Crystal; Space group; Functional; Result
RbKGe2H6; Pm; DFT (r2SCAN); "unit cell volume 178.9 Å³; number of formula units Z 1"
Mg6S5Se; P3m1; DFT (PBEsol); cell volume (Z = 1) 277.2 Å³